Calculated properties

BaTa₂O₆ in C2/m (for T = 600 K) was studied in DFT (r2SCAN), where its frequency below which phonons contribute 50% of κL equals 55 1/cm and its frequency below which phonons contribute 90% of κL equals 449 1/cm. Within DFT (r2SCAN), full-Heusler Fe2TaAl in Fm-3m (at 600 K) is found to have a frequency below which phonons contribute 50% of κL of 78 1/cm and a frequency below which phonons contribute 90% of κL of 247 1/cm. CdSeO₄ in Pmn2₁ (for T = 300 K) was studied in DFT (r2SCAN), where its frequency below which phonons contribute 50% of κL equals 44 1/cm and its frequency below which phonons contribute 90% of κL equals 111 1/cm. CaHfWO₆ in P3̄1c (for T = 300 K) was studied in DFT (r2SCAN), where its frequency below which phonons contribute 50% of κL equals 55 1/cm and its frequency below which phonons contribute 90% of κL equals 182 1/cm. Ca₂ZnSb₂ in Ibam (for T = 600 K) was studied in r2SCAN+rVV10, where its frequency below which phonons contribute 50% of κL equals 31 1/cm and its frequency below which phonons contribute 90% of κL equals 89 1/cm. Within r2SCAN+U, ScWMoO₆ in P3̄1c (for T = 300 K) is found to have a frequency below which phonons contribute 50% of κL of 59 1/cm and a frequency below which phonons contribute 90% of κL of 154 1/cm. Zn₂Mn₃O₈ in C2/m (for T = 600 K) was studied in r2SCAN+U, where its frequency below which phonons contribute 50% of κL equals 70 1/cm and its frequency below which phonons contribute 90% of κL equals 272 1/cm. InGeIrO₆ in P3̄1c (for T = 600 K) was studied in DFT (r2SCAN), where its frequency below which phonons contribute 50% of κL equals 69 1/cm and its frequency below which phonons contribute 90% of κL equals 158 1/cm. Within r2SCAN+rVV10, Ba₂InBiO in P2₁/m (for T = 300 K) is found to have a frequency below which phonons contribute 50% of κL of 31 1/cm and a frequency below which phonons contribute 90% of κL of 83 1/cm. Gd6MoO12 in R-3 (at 600 K) was studied in DFT (r2SCAN), where its frequency below which phonons contribute 50% of κL equals 45 1/cm and its frequency below which phonons contribute 90% of κL equals 163 1/cm. Within DFT (r2SCAN), ZnInRhO₄ in Imma (for T = 300 K) is found to have a frequency below which phonons contribute 50% of κL of 57 1/cm and a frequency below which phonons contribute 90% of κL of 171 1/cm. Within DFT (r2SCAN), Nb₂FeNiSn₂ in I4̄2d (for T = 600 K) is found to have a frequency below which phonons contribute 50% of κL of 79 1/cm and a frequency below which phonons contribute 90% of κL of 180 1/cm. Within DFT (r2SCAN), Cs₃(B₁₂H₁₂)I in R3̄m (for T = 300 K) is found to have a frequency below which phonons contribute 50% of κL of 39 1/cm and a frequency below which phonons contribute 90% of κL of 85 1/cm. Zn₂Fe₃RhO₈ in R3̄m (for T = 300 K) was studied in r2SCAN+U, where its frequency below which phonons contribute 50% of κL equals 64 1/cm and its frequency below which phonons contribute 90% of κL equals 155 1/cm. Within DFT (r2SCAN), La2Sn2O7 in Fd-3m (at 300 K) is found to have a frequency below which phonons contribute 50% of κL of 51 1/cm and a frequency below which phonons contribute 90% of κL of 165 1/cm. Within DFT (r2SCAN), CaGa₂As₂ in P6₃/mmc (for T = 300 K) is found to have a frequency below which phonons contribute 50% of κL of 68 1/cm and a frequency below which phonons contribute 90% of κL of 146 1/cm. CaTi(BO₃)₂ in R3̄ (for T = 600 K) was studied in DFT (r2SCAN), where its frequency below which phonons contribute 50% of κL equals 104 1/cm and its frequency below which phonons contribute 90% of κL equals 280 1/cm. Within DFT (r2SCAN), MgGeP2 in P-4m2 (at 600 K) is found to have a frequency below which phonons contribute 50% of κL of 72 1/cm and a frequency below which phonons contribute 90% of κL of 152 1/cm. EuBi₂O₄Br in P4/mmm (for T = 600 K) was studied in DFT (r2SCAN), where its frequency below which phonons contribute 50% of κL equals 57 1/cm and its frequency below which phonons contribute 90% of κL equals 315 1/cm. Within DFT (r2SCAN), KBPO4F in Cc (at 300 K) is found to have a frequency below which phonons contribute 50% of κL of 122 1/cm and a frequency below which phonons contribute 90% of κL of 548 1/cm. Within DFT (r2SCAN), SmBS₃ in Pna2₁ (for T = 300 K) is found to have a frequency below which phonons contribute 50% of κL of 38 1/cm and a frequency below which phonons contribute 90% of κL of 91 1/cm. Sr₃P₃N₇ in P2/c (for T = 300 K) was studied in DFT (r2SCAN), where its frequency below which phonons contribute 50% of κL equals 61 1/cm and its frequency below which phonons contribute 90% of κL equals 431 1/cm. Within DFT (r2SCAN), Pt₂Si in I4/mmm (for T = 300 K) is found to have a frequency below which phonons contribute 50% of κL of 94 1/cm and a frequency below which phonons contribute 90% of κL of 142 1/cm. Within DFT (r2SCAN), PdSeO₃ in Pnma (for T = 600 K) is found to have a frequency below which phonons contribute 50% of κL of 52 1/cm and a frequency below which phonons contribute 90% of κL of 169 1/cm.